compound	symmetry	case	method	remark	result
rhombohedral aluminum nitride (AlN)	R3m, #160	holes	r2SCAN with spin–orbit coupling	-	thermopower at 900 K for a doping level of 1e+18 cm⁻³ 832 μV/K; thermopower at 900 K for a doping level of 1e+19 cm⁻³ 634 μV/K; thermopower at 900 K for a doping level of 1e+20 cm⁻³ 437 μV/K; thermopower at 900 K for a doping level of 1e+21 cm⁻³ 248 μV/K
hexagonal BCa3O3P	P63/mmc, #194	holes	r2SCAN with spin–orbit coupling	-	thermopower at 900 K for a doping level of 1e+18 cm⁻³ 838 μV/K; thermopower at 900 K for a doping level of 1e+19 cm⁻³ 640 μV/K; thermopower at 900 K for a doping level of 1e+20 cm⁻³ 441 μV/K; thermopower at 900 K for a doping level of 1e+21 cm⁻³ 243 μV/K
monoclinic silver metaborate (AgBO2)	C2/c, #15	conduction electrons	HSE06 with spin–orbit coupling	-	thermopower at 900 K for a doping level of 1e+18 cm⁻³ -621 μV/K; thermopower at 900 K for a doping level of 1e+19 cm⁻³ -423 μV/K; thermopower at 900 K for a doping level of 1e+20 cm⁻³ -232 μV/K; thermopower at 900 K for a doping level of 1e+21 cm⁻³ -82 μV/K
WZ aluminum arsenide	-	conduction electrons	r2SCAN with spin–orbit coupling	-	thermopower at 900 K for a doping level of 1e+18 cm⁻³ -728 μV/K; thermopower at 900 K for a doping level of 1e+19 cm⁻³ -530 μV/K; thermopower at 900 K for a doping level of 1e+20 cm⁻³ -333 μV/K; thermopower at 900 K for a doping level of 1e+21 cm⁻³ -148 μV/K
tetragonal Ca2Ga2H2O8Si	I-42m, #121	holes	HSE06 with spin–orbit coupling	The holes are so heavy that they may hop rather than move in bands, which the calculation assumes	thermopower at 900 K for a doping level of 1e+18 cm⁻³ 848 μV/K; thermopower at 900 K for a doping level of 1e+19 cm⁻³ 650 μV/K; thermopower at 900 K for a doping level of 1e+20 cm⁻³ 452 μV/K; thermopower at 900 K for a doping level of 1e+21 cm⁻³ 252 μV/K
orthorhombic calcium titanium sulfide (CaTiS3)	Pnma, #62	holes	HSE06 with spin–orbit coupling	-	thermopower at 900 K for a doping level of 1e+18 cm⁻³ 517 μV/K; thermopower at 900 K for a doping level of 1e+19 cm⁻³ 415 μV/K; thermopower at 900 K for a doping level of 1e+20 cm⁻³ 239 μV/K; thermopower at 900 K for a doping level of 1e+21 cm⁻³ 117 μV/K
monoclinic Sb2Te5	C2/m, #12	conduction electrons	HSE06 with spin–orbit coupling	-	thermopower at 900 K for a doping level of 1e+18 cm⁻³ -184 μV/K; thermopower at 900 K for a doping level of 1e+19 cm⁻³ -316 μV/K; thermopower at 900 K for a doping level of 1e+20 cm⁻³ -184 μV/K
hexagonal Ca4Cu3P5Zn2	P63/mmc, #194	holes	r2SCAN with spin–orbit coupling	The undoped crystal's own electrons and holes change the coefficient by 10 μV/K or more up to 10¹⁹ per cm³ at 300 K, up to 10¹⁹ at 600 K and up to 10²⁰ at 900 K, and the second set's often at heavier doping and lower temperature too. Those values hang on the gap, and on giving electrons and holes the same relaxation time. r2SCAN usually makes a gap too narrow. HSE06 gives these bands a gap of 0.59 eV	thermopower at 900 K for a doping level of 1e+18 cm⁻³ 50 μV/K; thermopower at 900 K for a doping level of 1e+19 cm⁻³ 59 μV/K; thermopower at 900 K for a doping level of 1e+20 cm⁻³ 102 μV/K